Task: estimate the DFT-r2SCAN result for the (001) surface of BaSc4Si5O17 [P2_1/m] (outermost layer 2 O, subsurface Ba (out of BaO2), 2 O, 2 Si, Sc2O2, 2 O, 2 O (out of BaO2) and Si).
Answer: occupied surface-state energy relative to the VBM 0.93 eV and direction-averaged surface stress (tensile positive) 1.6 N/m

Task: estimate the DFT-r2SCAN result for the (01-12) surface of KAuF6 [R-3m] (ending in F over 2 F).
Answer: occupied surface-state energy relative to the VBM 0.25 eV and direction-averaged surface stress (tensile positive) 0.3 N/m

Q: What does DFT-r2SCAN give for the (01-12) surface of RbK2TbV2O8 [P-3m1] (outermost layer O, subsurface KO) (remark: 4f levels left out)?
A: The occupied surface-state energy relative to the VBM is 0.47 eV and the direction-averaged surface stress (tensile positive) is 0.3 N/m.

Q: What does r²SCAN+U give for the (010) surface of NiAu2F8 [P2_1/c] (outermost layer F, subsurface AuF2 (out of AuF3), F (out of AuF3) and Ni)?
A: The occupied surface-state energy relative to the VBM is 0.66 eV and the direction-averaged surface stress (tensile positive) is -0.2 N/m.